First-principles data

| crystal | symmetry | case | theory | energy of the first bright exciton [eV] |
|---|---|---|---|---|
| PtSeSO₈ | Cm | +0.8% (010) biaxial strain | HSE06+BSE | 2.845 |